DFT results

chalcopyrite ZnGeP2 (I-42d) by an independent-particle absorption spectrum (r²SCAN+rVV10, shifted to HSE06's gap) → calculated offset of the absorption edge above Eg 0.60 eV, Δn at 589 nm 0.046, optical constant n at 589 nm 3.57 [lab value: size of the birefringence = 0.039 (single crystal, positive uniaxial), refractive index = 3.09 (chalcopyrite)]
Mn2RuAl3 (P4/mmm) by DFT (PBEsol) → lowest Γ-point phonon frequency excluding acoustic modes (imaginary reported as negative) 142.6 cm⁻¹
KMoO3 (Pm-3m) by r²SCAN+rVV10 → mass density 5.09 g/cm^3, energy relative to competing phases -33 meV/atom, cohesive energy 5.39 eV per atom, DOS at the Fermi level 0.21 per eV per atom
SrMg2O3 (Immm), (010) surface, ending in SrMg2O3 over SrMg2O3 by r2SCAN meta-GGA → energy of filled surface states above the top of the valence band 0.46 eV, onset of empty surface states below the bulk CB edge 0.42 eV, isotropic surface stress f (tensile positive) 2.4 N/m
Ti2Fe2Zn (Immm) by r2SCAN meta-GGA → Ti 3d partial density of states at the Fermi level per eV per Ti atom 0.89, Fe 3d partial density of states at the Fermi level per eV per Fe atom 0.69, Zn 3d partial density of states at the Fermi level per eV per Zn atom 0.016
K2CoSiO4 (Pca21) by HSE06 hybrid DFT → magnitude of the largest Co magnetic moment within atomic spheres 2.51 μ_B
Mg2AlTaN4 (Pmn21), free holes by HSE06 + SOC → thermopower S with 1e+18 carriers/cm³ at 900 K 816 μV K⁻¹, thermopower S with 1e+19 carriers/cm³ at 900 K 617 μV K⁻¹, thermopower S with 1e+20 carriers/cm³ at 900 K 420 μV K⁻¹, thermopower S with 1e+21 carriers/cm³ at 900 K 229 μV K⁻¹
BaDy2CoO5 (Pnma) by r²SCAN+U → absolute value of eQV_zz/h at the cobalt nucleus 97.5 MHz, highest Co NQR frequency 20.2 MHz
SrY2Se4 (Cmcm) by r²SCAN+rVV10 (remark: without LO-TO splitting) → highest phonon wavenumber at q = 0 (without LO–TO splitting) 232 cm⁻¹
lammerite (Cu3(AsO4)2) (P21/c) by r²SCAN and HSE06 → position of the strongest infrared absorption band 758 cm⁻¹, integrated intensity of the strongest infrared absorption band 1645 km/mol, IR intensity summed over all modes 7178 km/mol, max. polar LO freq. 882 cm⁻¹
HfCoNi2 (P4/mmm) by r2SCAN meta-GGA → ρλ figure of merit along the worst transport axis 24.5 ×10⁻¹⁶ Ω m², current spin polarization -12 %
Fe6Co (C2/m) by r²SCAN + SOC → m_orb(Co) for M ∥ b 0.062 μ_B
Sr6Pt(CN2)2N3 (P21212) by r2SCAN meta-GGA → K0 64 GPa
In3AlP2Sb2 (P3m1) by DFT (PBEsol) → lowest Γ-point phonon frequency excluding acoustic modes (imaginary reported as negative) 30.27 cm⁻¹
La3CrAlS7 (P63), neutral La interstitial, 24-atom cell by WC (remark: doubtful: the moment doesn't fit the electron count, so bands are partly filled on this k-mesh) → net spin magnetic moment per cell 8.689 μ_B, maximum spin magnetic moment on a single atom 3.676 μ_B
Cu2HgSiSeS3 (Cm) by HSE06 + SOC → ratio of electrical conductivity to relaxation time along the highest-conductivity axis at 900 K without doping 0.0015 ×10¹⁸ per Ω m s, undoped σ/τ along the second-best conducting axis at 900 K 0.0014 ×10¹⁸ per Ω m s, undoped conductivity-to-relaxation-time ratio in the third most conductive principal direction at 900 K 0.00096 ×10¹⁸ per Ω m s
MgIn2SnAs4 (I-42m), (001) in-plane biaxial strain of +0.5% by DFT (PBEsol) → lowest Γ-point phonon frequency excluding acoustic modes (imaginary reported as negative) 53.60 cm⁻¹
Na3DyCl6 (P21/c), O at the Cl position, Wyckoff 4e, x = 0.25, y = 0.69, z = 0.42 by r²SCAN+rVV10 with HSE06 band edges → unpaired electron count at charge +2 1, unpaired electron count at charge +1 0.00, unpaired electron count at charge 0 1, unpaired electron count at charge -1 0.00
Pb2AuI7 (P-1) by HSE06 + SOC → Seebeck coefficient S of the undoped material at 600 K -408 μV K⁻¹, Seebeck coefficient S of the undoped material at 900 K -299 μV K⁻¹
junction between GaAs0.0625Sb0.9375 and Al0.125Ga0.875Sb on a (110) GaSb substrate by HSE06 + SOC → CBM of Al0.125Ga0.875Sb relative to GaAs0.0625Sb0.9375 0.196 eV, VBM of GaAs0.0625Sb0.9375 relative to Al0.125Ga0.875Sb 0.037 eV, calculated bandgap of GaAs0.0625Sb0.9375 0.481 eV, calculated bandgap of Al0.125Ga0.875Sb 0.714 eV
ZnSO4 (Cmcm) by r2SCAN meta-GGA → Fröhlich coupling constant α for electrons 2.69, electron polaron binding energy Ep 148 meV, e⁻ polaron eff. mass 0.76 m_0, Fröhlich electron-phonon coupling parameter for holes 5.33, polaron binding energy Ep (holes) 307 meV, averaged LO-phonon energy ELO 53 meV
Li3MnFe2(BO3)3 (P1) by r²SCAN+U → average spin moment per Mn atom including induced moments 5 μ_B
BaLaPd10 (Pmmm) by r2SCAN meta-GGA → absolute value of eQV_zz/h at the lanthanum nucleus 50.7 MHz, highest La NQR frequency 10.9 MHz
Ge8Se7S (P-1), (001) surface plane, 4 Ge termination above Se3S, from the bulk band edges by HSE06 hybrid DFT → surface ionization potential (IP) 4.99 eV